Simulation summary

ScTe₂ (C2/m) by r²SCAN+rVV10 → shear modulus μ 26.0 GPa, E 68.5 GPa, Poisson's coefficient ν 0.31, density 6.28 g/cm³, bulk modulus 60.9 GPa, universal anisotropic index 3.3